First-principles data

Ti7TaN8 in Fm-3m by DFT (PBEsol) => conventional cell volume 604.8 Å³, number of atoms in the cell 64
Hf3LaPbLiO9 in P3m1, no. 156 by DFT (PBE) => conventional cell volume 215.6 Å³, number of formula units Z 1
ZrYB4 in P6/mmm, no. 191 by HSE12 => conventional cell volume (Z = 1) 65.93 Å³
ReTlNaCl6 in P-31c, no. 163 by r2SCAN+rVV10 => conventional cell volume 513.7 Å³, number of formula units Z 2